{"compound": "Pt3MgSr3", "space_group": "Cmcm, #63", "method": "r2SCAN", "avg. Bader charge (Sr) [e]": 1.31, "avg. Bader charge (Mg) [e]": 1.35, "avg. Bader charge (Pt) [e]": -1.76}